DFT results

Calculations on monoclinic Co<sub>4</sub>Ni<sub>8</sub>Rh (space group C2/m, monoclinic) with DFT (r2SCAN) yield a plasma frequency of 5.16 eV, a rms Fermi velocity of 3.63 ×10⁵ m/s, a resistivity times mean free path of 9.92 ×10⁻¹⁶ Ω m², a lowest plasma frequency of 4.94 eV, a highest plasma frequency of 5.46 eV and a resistivity times mean free path along best axis of 8.95 ×10⁻¹⁶ Ω m².

With DFT (r2SCAN), we obtain for tetragonal Ca<sub>2</sub>Pt<sub>4</sub>ZnGa<sub>3</sub> (space group P-4m2, tetragonal) a plasma frequency of 4.29 eV, a rms Fermi velocity of 6.08 ×10⁵ m/s, a resistivity times mean free path of 17.0 ×10⁻¹⁶ Ω m², a lowest plasma frequency of 4.06 eV, a highest plasma frequency of 4.39 eV and a resistivity times mean free path along best axis of 15.4 ×10⁻¹⁶ Ω m².

Calculations on tetragonal Nb<sub>3</sub>As<sub>2</sub> (space group P4/m, tetragonal) with DFT (r2SCAN) yield a plasma frequency of 2.69 eV, a rms Fermi velocity of 3.00 ×10⁵ m/s, a resistivity times mean free path of 22.5 ×10⁻¹⁶ Ω m², a lowest plasma frequency of 2.33 eV, a highest plasma frequency of 2.86 eV and a resistivity times mean free path along best axis of 21.2 ×10⁻¹⁶ Ω m².

With DFT (r2SCAN), we obtain for SrAu (space group P21/m) a plasma frequency of 2.85 eV, a rms Fermi velocity of 4.22 ×10⁵ m/s, a resistivity times mean free path of 28.0 ×10⁻¹⁶ Ω m², a lowest plasma frequency of 2.18 eV, a highest plasma frequency of 3.53 eV and a resistivity times mean free path along best axis of 20.1 ×10⁻¹⁶ Ω m².

Calculations on orthorhombic FeAl (space group Imma, orthorhombic) with DFT (r2SCAN) yield a plasma frequency of 2.60 eV, a rms Fermi velocity of 2.84 ×10⁵ m/s, a resistivity times mean free path of 21.9 ×10⁻¹⁶ Ω m², a lowest plasma frequency of 2.56 eV, a highest plasma frequency of 2.65 eV and a resistivity times mean free path along best axis of 21.6 ×10⁻¹⁶ Ω m².

With DFT (r2SCAN), we obtain for monoclinic Ca<sub>2</sub>LaAu<sub>2</sub> (space group P2<sub>1</sub>/m, monoclinic) a plasma frequency of 2.76 eV, a rms Fermi velocity of 3.54 ×10⁵ m/s, a resistivity times mean free path of 24.7 ×10⁻¹⁶ Ω m², a lowest plasma frequency of 2.25 eV, a highest plasma frequency of 3.37 eV and a resistivity times mean free path along best axis of 17.2 ×10⁻¹⁶ Ω m².

Calculations on ScTi5C6 (space group C2/m) with DFT (r2SCAN) yield a plasma frequency of 4.59 eV, a rms Fermi velocity of 6.17 ×10⁵ m/s, a resistivity times mean free path of 15.5 ×10⁻¹⁶ Ω m², a lowest plasma frequency of 4.50 eV, a highest plasma frequency of 4.65 eV and a resistivity times mean free path along best axis of 14.9 ×10⁻¹⁶ Ω m².

Calculations on hexagonal Re<sub>3</sub>Pd (space group P6<sub>3</sub>/mmc, hexagonal) with DFT (r2SCAN) yield a plasma frequency of 4.81 eV, a rms Fermi velocity of 6.25 ×10⁵ m/s, a resistivity times mean free path of 14.4 ×10⁻¹⁶ Ω m², a lowest plasma frequency of 4.19 eV, a highest plasma frequency of 5.87 eV and a resistivity times mean free path along best axis of 10.4 ×10⁻¹⁶ Ω m².

Calculations on monoclinic Ti<sub>3</sub>Ta<sub>2</sub>NbC<sub>6</sub> (space group C2/m, monoclinic) with DFT (r2SCAN) yield a plasma frequency of 5.81 eV, a rms Fermi velocity of 6.98 ×10⁵ m/s, a resistivity times mean free path of 10.6 ×10⁻¹⁶ Ω m², a lowest plasma frequency of 5.54 eV, a highest plasma frequency of 6.03 eV and a resistivity times mean free path along best axis of 9.90 ×10⁻¹⁶ Ω m².

Calculations on CoPt5Sb (space group P4/mmm) with DFT (r2SCAN) yield a plasma frequency of 3.92 eV, a rms Fermi velocity of 4.70 ×10⁵ m/s, a resistivity times mean free path of 16.9 ×10⁻¹⁶ Ω m², a lowest plasma frequency of 3.85 eV, a highest plasma frequency of 4.06 eV and a resistivity times mean free path along best axis of 16.7 ×10⁻¹⁶ Ω m².

With DFT (r2SCAN), we obtain for Sr2Cu4Ga3Ge (space group P-4m2) a plasma frequency of 4.96 eV, a rms Fermi velocity of 6.51 ×10⁵ m/s, a resistivity times mean free path of 13.8 ×10⁻¹⁶ Ω m², a lowest plasma frequency of 2.68 eV, a highest plasma frequency of 5.77 eV and a resistivity times mean free path along best axis of 10.3 ×10⁻¹⁶ Ω m².

Calculations on InTi3S6 (space group R-3) with DFT (r2SCAN) yield a plasma frequency of 2.16 eV, a rms Fermi velocity of 3.35 ×10⁵ m/s, a resistivity times mean free path of 36.5 ×10⁻¹⁶ Ω m², a lowest plasma frequency of 0.71 eV, a highest plasma frequency of 2.60 eV and a resistivity times mean free path along best axis of 25.4 ×10⁻¹⁶ Ω m².

With DFT (r2SCAN), we obtain for La8CoRh2Cu (space group P2/m) a plasma frequency of 2.09 eV, a rms Fermi velocity of 2.36 ×10⁵ m/s, a resistivity times mean free path of 29.4 ×10⁻¹⁶ Ω m², a lowest plasma frequency of 1.88 eV, a highest plasma frequency of 2.34 eV and a resistivity times mean free path along best axis of 24.4 ×10⁻¹⁶ Ω m².

Calculations on monoclinic La<sub>6</sub>SbAs<sub>2</sub>Se<sub>3</sub> (space group C2/m, monoclinic) with r2SCAN+rVV10 yield a plasma frequency of 3.60 eV, a rms Fermi velocity of 6.11 ×10⁵ m/s, a resistivity times mean free path of 24.2 ×10⁻¹⁶ Ω m², a lowest plasma frequency of 3.37 eV, a highest plasma frequency of 3.87 eV and a resistivity times mean free path along best axis of 21.5 ×10⁻¹⁶ Ω m².

Calculations on cubic YScCuZn (space group F-43m, cubic) with DFT (r2SCAN) yield a plasma frequency of 4.61 eV, a rms Fermi velocity of 4.71 ×10⁵ m/s and a resistivity times mean free path of 11.3 ×10⁻¹⁶ Ω m².

Calculations on cubic Y<sub>6</sub>Mg<sub>23</sub>Te (space group Fm-3m, cubic) with DFT (r2SCAN) yield a plasma frequency of 2.29 eV, a rms Fermi velocity of 2.76 ×10⁵ m/s and a resistivity times mean free path of 28.8 ×10⁻¹⁶ Ω m².